compound	symmetry	functional	result
orthorhombic Mg2 N4 Ta1 Zr1	Cmmm, No. 65	DFT (PBEsol)	cell volume 169.0 Å³; number of atoms in the cell 16; volume per atom 10.56 Å³
CdSn4Te5	I4/mmm	DFT (PBEsol)	cell volume 604.3 Å³; number of atoms in the cell 20
tetragonal Au1 Pd2 V1	P4/mmm, No. 123	PET-OMAD-S (machine-learned potential)	cell volume (4 atoms) 58.70 Å³; volume per atom 14.68 Å³
orthorhombic Gd1 In4 Na7	C222<sub>1</sub>, No. 20	PBE+U	cell volume 1444 Å³; number of atoms in the cell 48; volume per atom 30.08 Å³
orthorhombic Mg3 O4 Sr1	Cmmm, No. 65	r2SCAN meta-GGA	cell volume 181.3 Å³; number of atoms in the cell 16
orthorhombic As2 Ba2 Sb2 Si1	Fdd2, No. 43	r2SCAN meta-GGA	cell volume (56 atoms) 1828 Å³
monoclinic Hf2 Mg3 N6 Ti1	C2/m, No. 12	r2SCAN meta-GGA	cell volume (24 atoms) 258.2 Å³
tetragonal Pd1 Sb3 Sr1	I4mm, No. 107	DFT (PBEsol)	cell volume (Z = 2) 265.7 Å³